| formula | symmetry | functional | result |
|---|---|---|---|
| SrBi15Ti12O48 | P1, No. 1 | r2SCAN meta-GGA | V_zz(Sr) 3.37 ×10²¹ V/m²; Sr quadrupolar asymmetry parameter η_Q 0.35; magnitude of C_Q(Sr) 24.8 MHz; highest NQR transition frequency for Sr 4.10 MHz |
| AgAu3 | Cmmm | r2SCAN meta-GGA | V_zz(Ag) 2.43 ×10²¹ V/m²; Ag quadrupolar asymmetry parameter η_Q 0.01 |
| C8H12ClNO6 | P-1, No. 2 | r²SCAN+rVV10 | V_zz(N) 1.75 ×10²¹ V/m²; N quadrupolar asymmetry parameter η_Q 0.40; magnitude of C_Q(N) 0.865 MHz; highest NQR transition frequency for N 0.736 MHz; V_zz(Cl) 0.82 ×10²¹ V/m²; Cl quadrupolar asymmetry parameter η_Q 0.63 |
| MnNi3 | Pmmn, No. 59 | r2SCAN meta-GGA | V_zz(Mn) -0.29 ×10²¹ V/m²; Mn quadrupolar asymmetry parameter η_Q 0.20; magnitude of C_Q(Mn) 2.34 MHz; highest NQR transition frequency for Mn 0.696 MHz |
| Fe2VS4 | Cm, No. 8 | r2SCAN meta-GGA | V_zz(V) -1.73 ×10²¹ V/m²; V quadrupolar asymmetry parameter η_Q 0.30; magnitude of C_Q(V) 2.18 MHz; highest NQR transition frequency for V 0.462 MHz |
| Sc2CrRh5B2 | P4/mbm | r2SCAN meta-GGA | V_zz(Sc) 1.75 ×10²¹ V/m²; Sc quadrupolar asymmetry parameter η_Q 0.66; magnitude of C_Q(Sc) 9.32 MHz; highest NQR transition frequency for Sc 1.90 MHz; V_zz(Cr) 2.98 ×10²¹ V/m²; Cr quadrupolar asymmetry parameter η_Q 0.04 |
| CaSc3Pd4 | P4/mmm, No. 123 | r2SCAN meta-GGA | V_zz(Ca) -2.64 ×10²¹ V/m²; Ca quadrupolar asymmetry parameter η_Q 0.00; magnitude of C_Q(Ca) 2.60 MHz; highest NQR transition frequency for Ca 0.558 MHz |
| MgGaAlO4 | P4122, No. 91 | r2SCAN meta-GGA | V_zz(Mg) -0.30 ×10²¹ V/m²; Mg quadrupolar asymmetry parameter η_Q 0.41; magnitude of C_Q(Mg) 1.42 MHz; highest NQR transition frequency for Mg 0.414 MHz; V_zz(Ga) -2.08 ×10²¹ V/m²; Ga quadrupolar asymmetry parameter η_Q 0.94 |
| Mg2Pt4ZnSi3 | P-4m2, No. 115 | r2SCAN meta-GGA | V_zz(Mg) 2.03 ×10²¹ V/m²; Mg quadrupolar asymmetry parameter η_Q 0.13; magnitude of C_Q(Mg) 9.77 MHz; highest NQR transition frequency for Mg 2.92 MHz; V_zz(Zn) -2.06 ×10²¹ V/m²; Zn quadrupolar asymmetry parameter η_Q 0.00 |
| LaScIr | Pnma, No. 62 | r2SCAN meta-GGA | V_zz(La) 13.7 ×10²¹ V/m²; La quadrupolar asymmetry parameter η_Q 0.07; magnitude of C_Q(La) 68.2 MHz; highest NQR transition frequency for La 14.6 MHz; V_zz(Sc) 1.31 ×10²¹ V/m²; Sc quadrupolar asymmetry parameter η_Q 0.96 |
| Mg3RhCu | Cmcm | r2SCAN meta-GGA | V_zz(Rh) -1.45 ×10²¹ V/m²; Rh quadrupolar asymmetry parameter η_Q 0.26; V_zz(Cu) 0.45 ×10²¹ V/m²; Cu quadrupolar asymmetry parameter η_Q 0.24; magnitude of C_Q(Cu) 2.38 MHz; highest NQR transition frequency for Cu 1.20 MHz |
| LaRh2IrB | P4/mmm | r2SCAN meta-GGA | V_zz(B) -0.44 ×10²¹ V/m²; B quadrupolar asymmetry parameter η_Q 0.00; magnitude of C_Q(B) 0.432 MHz; highest NQR transition frequency for B 0.216 MHz |
| LiTl2Cl3 | Pnma, No. 62 | r²SCAN+rVV10 | V_zz(Li) 0.037 ×10²¹ V/m²; Li quadrupolar asymmetry parameter η_Q 0.78; magnitude of C_Q(Li) 0.036 MHz; highest NQR transition frequency for Li 0.020 MHz |
| Hf2Zr2Ti3 | C2/m, No. 12 | r2SCAN meta-GGA | V_zz(Hf) 10.0 ×10²¹ V/m²; Hf quadrupolar asymmetry parameter η_Q 0.31; magnitude of C_Q(Hf) 818 MHz; highest NQR transition frequency for Hf 174 MHz; V_zz(Zr) 4.35 ×10²¹ V/m²; Zr quadrupolar asymmetry parameter η_Q 0.53 |
| Sr2Ir5Zn12 | R-3m | r2SCAN meta-GGA | V_zz(Sr) -0.82 ×10²¹ V/m²; Sr quadrupolar asymmetry parameter η_Q 0.00; magnitude of C_Q(Sr) 6.03 MHz; highest NQR transition frequency for Sr 1.01 MHz |
| Na3Sr(CO3)(PO4) | P21 | r2SCAN meta-GGA | V_zz(P) -0.53 ×10²¹ V/m²; P quadrupolar asymmetry parameter η_Q 0.43 |
| Y2AuGe | Amm2, No. 38 | r2SCAN meta-GGA | V_zz(Ge) -5.46 ×10²¹ V/m²; Ge quadrupolar asymmetry parameter η_Q 0.18; magnitude of C_Q(Ge) 25.9 MHz; highest NQR transition frequency for Ge 4.30 MHz |
| TlAs4O6I | P6/mmm | r²SCAN+rVV10 | V_zz(Tl) 4.08 ×10²¹ V/m²; Tl quadrupolar asymmetry parameter η_Q 0.00; V_zz(As) -24.1 ×10²¹ V/m²; As quadrupolar asymmetry parameter η_Q 0.00; magnitude of C_Q(As) 181 MHz; highest NQR transition frequency for As 90.6 MHz |
| RbHgGaF6 | P312, No. 149 | r2SCAN meta-GGA | V_zz(Rb) -2.58 ×10²¹ V/m²; Rb quadrupolar asymmetry parameter η_Q 0.00; magnitude of C_Q(Rb) 8.32 MHz; highest NQR transition frequency for Rb 4.16 MHz; V_zz(Ga) 0.44 ×10²¹ V/m²; Ga quadrupolar asymmetry parameter η_Q 0.00 |
| Sr2FeAuO6 | C2/m, No. 12 | r²SCAN+U | V_zz(Sr) -3.17 ×10²¹ V/m²; Sr quadrupolar asymmetry parameter η_Q 0.54; magnitude of C_Q(Sr) 23.4 MHz; highest NQR transition frequency for Sr 3.80 MHz; V_zz(Fe) -0.73 ×10²¹ V/m²; Fe quadrupolar asymmetry parameter η_Q 0.49 |
| Zn5GaAl6 | P2/m, No. 10 | r2SCAN meta-GGA | V_zz(Ga) -1.82 ×10²¹ V/m²; Ga quadrupolar asymmetry parameter η_Q 0.06; magnitude of C_Q(Ga) 7.51 MHz; highest NQR transition frequency for Ga 3.76 MHz |
| AsTe | P-1, No. 2 | r²SCAN+rVV10 | V_zz(As) -12.2 ×10²¹ V/m²; As quadrupolar asymmetry parameter η_Q 0.66; magnitude of C_Q(As) 91.8 MHz; highest NQR transition frequency for As 49.1 MHz; V_zz(Te) -67.1 ×10²¹ V/m²; Te quadrupolar asymmetry parameter η_Q 0.26 |
| MnCo4Al5 | P4/mmm | r2SCAN meta-GGA | V_zz(Mn) 2.60 ×10²¹ V/m²; Mn quadrupolar asymmetry parameter η_Q 0.00; magnitude of C_Q(Mn) 20.7 MHz; highest NQR transition frequency for Mn 6.22 MHz |
| Ca2AgZn | Amm2, No. 38 | r2SCAN meta-GGA | V_zz(Ag) 6.00 ×10²¹ V/m²; Ag quadrupolar asymmetry parameter η_Q 0.90; V_zz(Zn) 3.02 ×10²¹ V/m²; Zn quadrupolar asymmetry parameter η_Q 0.23; magnitude of C_Q(Zn) 8.91 MHz; highest NQR transition frequency for Zn 2.65 MHz |
| cobalt iodate | P21, No. 4 | r2SCAN meta-GGA | V_zz(Co) 9.69 ×10²¹ V/m²; Co quadrupolar asymmetry parameter η_Q 0.14; magnitude of C_Q(Co) 98.4 MHz; highest NQR transition frequency for Co 21.0 MHz |
| Ba2Cu2CoAmO7 | Pmm2 | r²SCAN+U | V_zz(Ba) -9.04 ×10²¹ V/m²; Ba quadrupolar asymmetry parameter η_Q 0.95; magnitude of C_Q(Ba) 51.6 MHz; highest NQR transition frequency for Ba 29.4 MHz; V_zz(Cu) -11.6 ×10²¹ V/m²; Cu quadrupolar asymmetry parameter η_Q 0.29 |
| La2Pd3AgZn4 | P-4m2, No. 115 | r2SCAN meta-GGA | V_zz(La) 2.67 ×10²¹ V/m²; La quadrupolar asymmetry parameter η_Q 0.39; magnitude of C_Q(La) 13.3 MHz; highest NQR transition frequency for La 2.80 MHz; V_zz(Ag) 3.35 ×10²¹ V/m²; Ag quadrupolar asymmetry parameter η_Q 0.00 |
| Rb3MgPa3S8 | R-3m | r²SCAN+rVV10 | V_zz(Rb) -6.40 ×10²¹ V/m²; Rb quadrupolar asymmetry parameter η_Q 0.51; magnitude of C_Q(Rb) 20.7 MHz; highest NQR transition frequency for Rb 10.8 MHz; V_zz(Mg) 0.13 ×10²¹ V/m²; Mg quadrupolar asymmetry parameter η_Q 0.00 |
| RaBe(PO4)F | Cc | r2SCAN meta-GGA | V_zz(P) -1.70 ×10²¹ V/m²; P quadrupolar asymmetry parameter η_Q 0.03; V_zz(F) 4.91 ×10²¹ V/m²; F quadrupolar asymmetry parameter η_Q 0.08 |
| Cs2Hg2SnCl4 | I4/mmm | r²SCAN+rVV10 | V_zz(Cl) 6.25 ×10²¹ V/m²; Cl quadrupolar asymmetry parameter η_Q 0.10; magnitude of C_Q(Cl) 12.3 MHz; highest NQR transition frequency for Cl 6.18 MHz |
| YCrTiO5 | Pbam, No. 55 | r²SCAN+U | V_zz(Ti) 5.40 ×10²¹ V/m²; Ti quadrupolar asymmetry parameter η_Q 0.37; magnitude of C_Q(Ti) 32.2 MHz; highest NQR transition frequency for Ti 6.81 MHz |
| Zr2GaAl2 | Fdd2 | r2SCAN meta-GGA | V_zz(Zr) -2.22 ×10²¹ V/m²; Zr quadrupolar asymmetry parameter η_Q 0.55; magnitude of C_Q(Zr) 9.43 MHz; highest NQR transition frequency for Zr 2.69 MHz; V_zz(Ga) 6.19 ×10²¹ V/m²; Ga quadrupolar asymmetry parameter η_Q 0.95 |